Calculated properties

r²SCAN gives In11S16 (space group P-4m2) a V/N of 24 A^3/atom.
HSE06+D3(BJ) gives In2Ga2S3Se (space group R3m) a V/N of 24 A^3/atom.